Calculations on La (I4/mmm) with PET-OMat-S (machine-learned potential) yield a unit cell volume (2 atoms) of 74.74 Å³.